Simulation summary

formula	space group	functional	remark	result
RbCa2AsI2	P-3m1	r²SCAN+rVV10	-	M<sub>tot</sub> 0.00 μB per formula unit
Mn3FeNi2	P4/mmm	DFT (PBEsol)	another spin order may be lower	magnetic moment 11.71 μB/formula unit
intermetallic Fe<sub>3</sub>Co<sub>4</sub>Ga	No. 166	r2SCAN meta-GGA	-	net moment 15.00 μB/formula unit
intermetallic FePt<sub>6</sub>Cu	No. 123	r2SCAN meta-GGA	-	total spin moment per formula unit 4.63 μB
calcium mercury zinc sulfide CaHg<sub>7</sub>Zn<sub>8</sub>S<sub>16</sub>	No. 1	r²SCANh	-	total magnetic moment 0.00 μB/formula unit
MgCo5O6	Cm	DFT (PBE)	another spin order may be lower	magnetic moment per formula unit 14.96 μB
TlRa<sub>2</sub>Ca<sub>3</sub>Cu<sub>4</sub>O<sub>11</sub>	No. 25	r2SCAN meta-GGA	-	magnetic moment 0.00 μB per formula unit
rubidium lithium manganese hydride Rb<sub>2</sub>LiMnH<sub>6</sub>	No. 164	CAM-B3LYP	-	total spin moment 2.0 μB/formula unit
zirconium titanium oxide ZrTiO<sub>3</sub>	No. 2	r²SCAN+U	-	M<sub>tot</sub> 0.00 μB per formula unit
LuMgCrS4	Imma	r2SCAN meta-GGA	-	net magnetic moment 0.00 μB/formula unit
1T-CrSe<sub>2</sub>	-	optB88-vdW	-	net moment per formula unit 2.24 μB
Eu2UP3	Immm	r2SCAN meta-GGA	the magnetic order is undecided	magnetic moment per formula unit 15.0 μB
intermetallic MgCoAgIn	No. 111	DFT (PBEsol)	another spin order may be lower	total spin moment 0.72 μB per formula unit
lanthanum cobalt rhodium phosphide LaCoRhP<sub>2</sub>	No. 119	r2SCAN meta-GGA	-	magnetic moment 0.00 μB/formula unit
Cs2Zn3S4	P42/mcm	HSE06 hybrid DFT	-	magnetic moment 0.00 μB/formula unit
Y4C12P3	P-3m1	rev-vdW-DF2	-	total spin moment 0.00 μB/formula unit
manganese iron titanium nitride Mn<sub>3</sub>FeTiN<sub>4</sub>	No. 35	r2SCAN meta-GGA	the magnetic order is undecided	total magnetic moment per formula unit 0.00 μB
SnC2	Pa-3	DFT (PBEsol)	-	total spin moment 0.00 μB/formula unit
As<sub>4</sub>OS<sub>3</sub>·H<sub>2</sub>O	No. 1	r²SCAN+rVV10	-	magnetic moment 0.00 μB/formula unit
intermetallic Ca<sub>3</sub>Sn<sub>5</sub>	No. 11	r2SCAN meta-GGA	-	net moment 0.00 μB/formula unit
AgFeAsO<sub>4</sub>	No. 82	DFT (PBEsol)	another spin order may be lower	magnetic moment 4.01 μB/formula unit
iron ruthenium germanide Fe<sub>2</sub>RuGe<sub>7</sub>	No. 139	r2SCAN meta-GGA	-	M<sub>tot</sub> 0.00 μB per formula unit
hexagonal Laves phase FeBe<sub>2</sub>	-	r2SCAN meta-GGA	-	magnetic moment 2.12 μB per formula unit
thortveitite-type Cd<sub>2</sub>As<sub>2</sub>O<sub>7</sub>	No. 12	r²SCANh	-	total spin moment per formula unit 0.00 μB
intermetallic Ti<sub>2</sub>VIn	No. 63	r2SCAN meta-GGA	the magnetic order is undecided	total magnetic moment per formula unit 0.00 μB
PtPdNiAl	Pmmm	HISS	-	net moment per formula unit 0.92 μB
cesium zinc oxide Cs<sub>2</sub>Zn<sub>2</sub>O<sub>3</sub>	No. 12	r2SCAN meta-GGA	-	total magnetic moment 0.00 μB per formula unit
YRe<sub>2</sub>SiC	No. 63	r2SCAN meta-GGA	-	net moment 0.00 μB/formula unit
sodium scandium sulfide NaScS<sub>2</sub>	No. 166	HSE06 hybrid DFT	-	magnetic moment 0.00 μB/formula unit
Nb4VSn2	R-3m	DFT-LDA	-	total spin moment 0.95 μB per formula unit
Li2Tl2NiF6	R-3m	r²SCAN+U	-	magnetic moment 0.00 μB per formula unit
sodium neptunium iodide Na<sub>2</sub>NpI<sub>8</sub>	No. 12	r²SCAN+rVV10	-	net magnetic moment 2.37 μB per formula unit